First-principles data

1100 °C-grown Si with 10^19/cm³ Ga doping; r2SCAN; log10 of the hole concentration in cm⁻³ 19.00; chemical-potential supersaturation -0.555 eV
ZnTe:As (35% CdTe, [As] = 10^17 cm⁻³, growth temperature 900 °C, anion share 0); HSE (33% exact exchange) defect energies in mass action; log10 of the hole concentration in cm⁻³ 16.94; log10 of the solid solubility limit in atoms/cm³ 19.36; chemical-potential supersaturation -1.01 eV